Simulation summary

Within r2SCAN meta-GGA, CaEu(CO3)2 (space group Pmn21) (remark: the magnetic order is undecided) is found to have a total magnetic moment of 7.0 μB per formula unit.
Within r2SCAN+D4, orthorhombic zinc chloride is found to have a total magnetic moment of 0.00 μB per formula unit.